- Sn3N4 [Pnma]: DFT (PBEsol) (remark: doubtful) E_f 0.23 eV per atom